GeSn₄C (Cm) by r2SCAN => shortest distance from Ge to its first shell of neighbours 1.984 Å, longest distance from Ge to its first shell of neighbours 1.984 Å